[r²SCAN] SrPd4F12 (Im-3): EFG Vzz (Sr) = 3.01 ×10²¹ V/m², Sr quadrupolar asymmetry parameter ηQ = 0.95, Sr quadrupolar coupling magnitude = 22.2 MHz, highest zero-field quadrupole resonance frequency of the Sr nuclei = 3.41 MHz, EFG Vzz (F) = 20.8 ×10²¹ V/m², F quadrupolar asymmetry parameter ηQ = 0.13
[r²SCAN] Mg2In8Bi (P4/mmm): hyperbolic window width = 0.00 eV, average interband dielectric loss factor ε″ over the 800–2500 nm band = 83
[r2SCAN+rVV10 with HSE06 band edges] ScInTe3 (Cmc21), Sc vacancy (remark: further charges may be stable): zero-phonon line energy E_ZPL for capture of an electron by the defect with charge -1 = 0.64 eV, lattice relaxation energy for electron capture by the -1 charge state = 0.48 eV, average phonon energy for electron capture in charge state -1 = 13 meV, classical energy barrier to non-radiative electron capture by the defect in charge state -1 = 0.01 eV
[r²SCAN] Zr2Rh2In (P4/mbm): EFG Vzz (Zr) = 7.23 ×10²¹ V/m², Zr quadrupolar asymmetry parameter ηQ = 0.41, Zr quadrupolar coupling magnitude = 30.8 MHz, highest zero-field quadrupole resonance frequency of the Zr nuclei = 8.95 MHz, EFG Vzz (Rh) = 8.24 ×10²¹ V/m², Rh quadrupolar asymmetry parameter ηQ = 0.13
[r²SCAN] YMgPt6 (P4/mmm): EFG Vzz (Y) = -0.39 ×10²¹ V/m², Y quadrupolar asymmetry parameter ηQ = 0.00, EFG Vzz (Mg) = -0.17 ×10²¹ V/m², Mg quadrupolar asymmetry parameter ηQ = 0.00, Mg quadrupolar coupling magnitude = 0.838 MHz, highest zero-field quadrupole resonance frequency of the Mg nuclei = 0.251 MHz
[r2SCAN+SOC] CuIn2PSe2 (I-4m2) (remark: The undoped crystal's own electrons and holes change the coefficient by 10 μV/K or more up to 10¹⁸ per cm³ at 300 K, up to 10¹⁹ at 600 K and up to 10²⁰ at 900 K, and the second set's often at heavier doping and lower temperature too. Those values, of which some even have their sign reversed, hang on the gap, and on giving electrons and holes the same relaxation time. r2SCAN usually makes a gap too narrow): Sa (undoped, 600 K) = -91 uV/K, Sa (undoped, 900 K) = -70 uV/K, Sc (undoped, 600 K) = -119 uV/K, Sc (undoped, 900 K) = -110 uV/K
[PBEsol] KSc4ZrOsIr3Au2 (P4mm): K0 = 110 GPa
[r²SCAN] MgNi2RhC (P4/mmm) (remark: metallic, and in good metals electrons carry most of the heat): K/G = 2.53, longitudinal sound velocity vL = 6.34 km s⁻¹, vt = 3.23 km s⁻¹, average speed of sound = 3.62 km s⁻¹, T_Debye = 476 K, κ_min = 1.4 W/mK